DFT results

formula  space group  method  result
LiZn<sub>2</sub>AlSe<sub>4</sub>  I-4, #82  SevenNet-l3i5 (machine-learned potential)  unit cell volume (16 atoms) 374.7 Å³; volume per atom 23.42 Å³
Mg<sub>2</sub>CdS<sub>3</sub>  Cmc2<sub>1</sub>, #36  PBEsol  unit cell volume (Z = 4) 557.7 Å³
shandite-type Ni<sub>3</sub>Sn<sub>2</sub>S<sub>2</sub>  -  PBEsol  unit cell volume (hexagonal axes) 331.1 Å³; number of atoms in the cell 21
Pb<sub>4</sub>CdS<sub>4</sub>Te  I4/m, #87  MACE-MPA-0 (machine-learned potential)  unit cell volume (Z = 2) 557.1 Å³
Ni<sub>3</sub>Sb  Pm-3m, #221  r2SCAN  unit cell volume 50.37 Å³; number of formula units Z 1; volume per atom 12.59 Å³
Ca<sub>3</sub>Ni<sub>2</sub>O<sub>6</sub>  R-3c, #167  PBE+U  unit cell volume (hexagonal axes, Z = 6) 757.0 Å³
Fe2Li6CuAg  Cm  PBEsol  unit cell volume (20 atoms) 282.3 Å³
zabuyelite (Li<sub>2</sub>CO<sub>3</sub>)  -  revPBE  unit cell volume 255.8 Å³; number of atoms in the cell 24
Cd<sub>4</sub>MgSTe<sub>4</sub>  Cm, #8  PET-OMAD-S (machine-learned potential)  unit cell volume 636.2 Å³; number of atoms in the cell 20; volume per atom 31.81 Å³
Ta<sub>3</sub>Nb<sub>4</sub>VC<sub>5</sub>N<sub>3</sub>  Cm, #8  MACE-MPA-0 (machine-learned potential)  unit cell volume (Z = 2) 358.6 Å³; volume per atom 11.21 Å³
MnGe<sub>3</sub>S<sub>8</sub>F<sub>48</sub>  C2/m, #12  r2SCAN+rVV10  unit cell volume 1662 Å³; number of formula units Z 2
AlSb  Pa-3, #205  LDA  unit cell volume 411.6 Å³; number of formula units Z 8; volume per atom 25.72 Å³
V<sub>2</sub>Pd<sub>3</sub>Au<sub>3</sub>  Fmmm, #69  r2SCAN  unit cell volume 508.0 Å³; number of atoms in the cell 32; volume per atom 15.88 Å³
Na2GeICl3  Imm2  r2SCAN+rVV10  unit cell volume (14 atoms) 379.4 Å³
In3P2Sb  P3m1  PBEsol  unit cell volume (Z = 1) 169.8 Å³
W4C3  I4/mmm  PBEsol  unit cell volume 156.3 Å³; number of formula units Z 2; volume per atom 11.16 Å³
W<sub>2</sub>MoCo  R-3m, #166  EAM (force field)  unit cell volume (hexagonal axes, 12 atoms) 190.8 Å³
Cu<sub>2</sub>Sn<sub>3</sub>Pb  Pn-3m, #224  HISS  unit cell volume (12 atoms) 274.7 Å³
Tl<sub>2</sub>Ag<sub>7</sub>Zn<sub>16</sub>Al<sub>7</sub>Te<sub>32</sub>  Cm, #8  r2SCAN  unit cell volume (128 atoms) 3864 Å³; volume per atom 30.19 Å³
RbAuF<sub>6</sub>  R-3, #148  PBEsol+D3(BJ)  unit cell volume (hexagonal axes) 364.4 Å³; number of formula units Z 3; volume per atom 15.18 Å³
SrPdZn  Pnma  PBEsol  unit cell volume (12 atoms) 258.1 Å³; volume per atom 21.51 Å³
Ni2GaAl  Fm-3m  r2SCAN  unit cell volume 188.6 Å³; number of atoms in the cell 16
Rb<sub>7</sub>Sc<sub>15</sub>S<sub>18</sub>  R-3, #148  PBEsol  unit cell volume (hexagonal axes, Z = 3) 3356 Å³
HgZn6Te7  I-4m2  PBEsol  unit cell volume 807.9 Å³; number of atoms in the cell 28